First-principles data

r²SCAN+rVV10 run on KAlSiS4 (I-4, no. 82) finished: electric field gradient V_zz at K = 1.61 ×10²¹ V/m², η_Q(K) = 0.00, magnitude of e²qQ/h at the K site = 2.35 MHz, max. NQR freq. (K) = 1.18 MHz, electric field gradient V_zz at Al = 0.73 ×10²¹ V/m², η_Q(Al) = 0.00
MS-B86bl run on Co3Ni (I4/mmm, no. 139) finished: total magnetic moment per atom = 1.50 μB per atom
r²SCAN+U run on Rb2NaVF6 (R-3m, no. 166) finished: root-mean-square displacement of Rb along one axis at 0 K = 0.049 Å, root-mean-square displacement of Na along one axis at 0 K = 0.061 Å, root-mean-square displacement of V along one axis at 0 K = 0.041 Å, root-mean-square displacement of F along one axis at 0 K = 0.069 Å
r²SCAN+rVV10 with HSE06 band edges run on GaSe(0001) (P-6m2) covered by CuAu3(111) (Pm-3m) (remark: this method failed a lab check: a barrier's change between two metals on one substrate) finished: n-SBH = 0.59 eV, p-SBH = 1.19 eV
vdW-DF2 run on Cs2AuCl (R-3m, no. 166) finished: atomic volume = 48.0 Å3/atom
r2SCAN run on Ca2Rh3CuAs4 (P-4m2, no. 115) finished: volume-specific absorption cross-section σ_abs/V of a small sphere in H₂O (400–700 nm) = 29 μm²/μm³, volume-specific absorption cross-section σ_abs/V of a small sphere in H₂O (700–1350 nm) = 6.5 μm²/μm³
r²SCAN+SOC run on Sr3Ir4Sn4 (I-42m), neutral H interstitial, 33-atom cell, from the pure elements (remark: doubtful: it includes the strain energy of another functional's geometry) finished: defect formation energy = -0.06 eV
HSE06 with spin–orbit coupling run on HfCoP (Pnma, no. 62) finished: Seebeck coefficient α at 300 K without doping = -27 μV/K, Seebeck coefficient α at 600 K without doping = -35 μV/K, Seebeck coefficient α at 900 K without doping = -39 μV/K